DFT results

Q: What does r2SCAN meta-GGA give for Ba2MgTeO6 in Fm-3m?
A: The 1D u_rms(Ba) at 0 K is 0.034 angstrom, the 1D u_rms(Mg) at 0 K is 0.052 angstrom, the 1D u_rms(Te) at 0 K is 0.027 angstrom and the 1D u_rms(O) at 0 K is 0.057 angstrom.

Task: estimate the HSE06 hybrid DFT result for rhombohedral Sm₂Te in R3̄m.
Answer: ρ 7.03 g/cc

Task: estimate the HSE06 hybrid DFT result for rhombohedral Sc₂GeTe₄ in R3̄m.
Answer: computed band gap 1.23 eV

Task: estimate the r2SCAN meta-GGA result for La2Au3In5 in Cmc21.
Answer: G-modulus 32 GPa and Young's modulus 85 GPa

Task: estimate the MACE-MPA-0 (machine-learned potential) result for rhombohedral AlGa in R3̄m (-0.5% (0001) biaxial strain).
Answer: minimum optical phonon frequency ω_min at the Γ point (imaginary modes negative) 79.77 1/cm

Q: What does r2SCAN meta-GGA give for NbMnIrGa in F-43m?
A: The color coordinate L* is 77, the CIELAB a* (+ red, − green) is -4, the b* (CIELAB color) is 4 and the CIE 1976 a,b chroma is 6.

Q: What does HSE06 hybrid DFT give for orthorhombic Mo₅Ru₃ in Cmmm (with the lattice vectors of Ta₅Ru₃)?
A: The density of states within about 0.2 eV of the Fermi energy is 0.725 states/eV per atom.

Q: What does AM05 give for Si3C in Pmn21 (-1.5% biaxial strain in the (100) plane)?
A: The volume per atom is 14.3 A^3/atom.

Q: What does r2SCAN meta-GGA give for ZnInGaSe2S2 in C2?
A: The B/G is 1.79, the longitudinal speed of sound is 3.99 km/s, the shear wave velocity is 2.26 km/s, the average speed of sound is 2.51 km/s, the θD is 258 K and the minimum phonon thermal conductivity is 0.56 W/mK.

Q: What does r2SCAN+rVV10 with HSE06 band edges give for fcc palladium(111) deposited on trirutile magnesium antimonate (001) (remark: this method failed a lab check: a barrier's change between two metals on one substrate)?
A: The ΦBn is 1.11 eV and the ΦBp is 2.16 eV.

Task: estimate the r2SCAN meta-GGA result for tetragonal Ba₂Zn₃Ga₄Ge in P4̄m2.
Answer: ρ 6.21 g/cc

Task: estimate the r2SCAN meta-GGA result for MgIn12Sn6 in R-3.
Answer: In 5s partial density of states at the Fermi level per eV per In atom 0.12, In 5p partial density of states at the Fermi level per eV per In atom 0.32, Sn 5s partial density of states at the Fermi level per eV per Sn atom 0.076 and Sn 5p partial density of states at the Fermi level per eV per Sn atom 0.43

Task: estimate the r2SCAN meta-GGA result for hexagonal BaCdGe in P6₃/mmc.
Answer: Ba 5p electron count per atom (filled states) 6.0, barycentre of the filled part of the Ba 5p band referenced to the Fermi energy -14.04 eV, Cd 4d electron count per atom (filled states) 10, barycentre of the filled part of the Cd 4d band referenced to the Fermi energy -9.36 eV, Ge 4s electron count per atom (filled states) 1.7 and barycentre of the filled part of the Ge 4s band referenced to the Fermi energy -8.11 eV

Task: estimate the r2SCAN+rVV10 result for AgCd2GaSe4 in I-42m.
Answer: B/G 3.64, longitudinal speed of sound 3.71 km/s, shear wave velocity 1.67 km/s, average speed of sound 1.88 km/s, θD 188 K and minimum phonon thermal conductivity 0.44 W/mK

Task: estimate the DFT (PBEsol) result for Cs2Ba2AsSb in P4mm (at 0.5 GPa).
Answer: minimum optical phonon frequency ω_min at the Γ point (imaginary modes negative) 22.22 1/cm

Q: What does r2SCAN meta-GGA give for Ti4RhCu in Cmmm?
A: The avg. Bader charge (Rh) is -1.87 e and the avg. Bader charge (Cu) is -1.01 e.

Q: What does r2SCAN meta-GGA give for La2Y3Pt4 in P21/c?
A: The volume per atom is 24.6 A^3/atom.

Q: What does DFT-LDA give for tetragonal Cu₂CrS₄ in I4̄2m (P = 4 GPa)?
A: The minimum optical phonon frequency ω_min at the Γ point (imaginary modes negative) is 91.40 1/cm.

Q: What does r2SCAN meta-GGA give for the (010) surface of monoclinic Cu₂ZnGeTeS₃ in Cm (ZnGeTeS-terminated, with Cu beneath, from the bulk band edges)?
A: The surface electron affinity is 4.95 eV.

Task: estimate the r2SCAN meta-GGA result for monoclinic HfZn₂Ga₅ in C2/m.
Answer: K0 81 GPa

Q: What does r2SCAN meta-GGA give for orthorhombic ScFe₁₀Si₂ in Immm?
A: The electric field gradient Vzz at Sc is -1.97 ×10²¹ V/m², the asymmetry parameter η of the Sc EFG tensor is 0.29, the magnitude of CQ(Sc) is 10.5 MHz, the maximum scandium nuclear quadrupole resonance (NQR) frequency is 2.22 MHz, the electric field gradient Vzz at Si is -3.73 ×10²¹ V/m² and the asymmetry parameter η of the Si EFG tensor is 0.24.

Task: estimate the HSE06 hybrid DFT result for a neutral Y vacancy in YSc4AlN6 in P3m1 (48-atom cell) (remark: doubtful: the moment doesn't fit the electron count, so bands are partly filled on this k-mesh).
Answer: computed largest Eg near the Fermi energy 1.159 eV, computed highest occupied to lowest unoccupied eigenvalue gap 0.000 eV, total spin moment ms of the cell 1.5 Bohr magnetons and maximum site-projected spin moment 0.235 Bohr magnetons

Q: What does r2SCAN meta-GGA give for cubic La₂Y₂Rh₃ in I2₁3?
A: The color coordinate L* is 78, the CIELAB a* (+ red, − green) is 0.00, the b* (CIELAB color) is 0.00 and the CIE 1976 a,b chroma is 0.00.

Task: estimate the r2SCAN shifted to the HSE06 gap with spin–orbit coupling result for tetragonal Ra₂PoF₂ in I4/mmm.
Answer: zero-frequency electronic refractive index 2.22, ε_inf 4.94, real part of the complex refractive index at 589 nm 2.47, birefringence in the long-wavelength limit 0.118, birefringence value (Δn) at λ = 589 nm 0.268 and direct-transition absorption onset at α = 1 × 10⁴ cm⁻¹ 2.05 eV

Q: What does r2SCAN+U+rVV10 give for Rb2KCrBr6 in P21/c?
A: The magnetisation μ0M is 0.11 T.

Q: What does r2SCAN meta-GGA give for triclinic Ta₆S in P1̄?
A: The rms vibrational amplitude of Ta in the a direction at 298 K is 0.064 angstrom, the Ta rms displacement from equilibrium along b, ⟨u_b²⟩^(1/2), at 298 K is 0.062 angstrom, the √⟨u_c²⟩ of Ta at 298 K is 0.060 angstrom, the rms vibrational amplitude of S in the a direction at 298 K is 0.082 angstrom, the S rms displacement from equilibrium along b, ⟨u_b²⟩^(1/2), at 298 K is 0.062 angstrom and the √⟨u_c²⟩ of S at 298 K is 0.062 angstrom.

Task: estimate the r2SCAN meta-GGA result for orthorhombic LaScS₃ in Pnma.
Answer: ε(0) 21.7

Task: estimate the DFT (PBEsol) result for Fe2Al3Ga in C2 (on the lattice of Ru2Al3Ga).
Answer: K0 108 GPa

Q: What does r2SCAN+rVV10 give for monoclinic Cs₂Li₂PuS₄ in C2/m?
A: The b-axis hole mass mh,b is 0.68 m_e, the valence-band hole effective mass at an angle of 8° to a is 3.4 m_e and the hole effective mass mh* at 8° from the (001) normal is 24 m_e.

Task: estimate the rVV10 result for CO₂-III (P = 4 GPa).
Answer: harmonic mean of the directional hole effective masses 2.188 m_e

Q: What does rMS-RPBEl give for monoclinic NiAg₅In₄ in C2/m (+2.4% (001) biaxial strain)?
A: The density of states within about 0.2 eV of the Fermi energy is 0.445 states/eV per atom.

Task: estimate the DD-RSH-CAM result for an As vacancy (V_As) in cubic Ga₈As₇P in F4̄3m (crystallographic site 4a located at 0, 0, 0) (remark: further charges may be stable).
Answer: charge-state transition level (3+/1+) referenced to the VBM 0.04 eV, charge-state transition level (3+/1+) under the CBM 1.59 eV, charge-state transition level (1+/0) referenced to the VBM 1.63 eV and charge-state transition level (1+/0) under the CBM 0.00 eV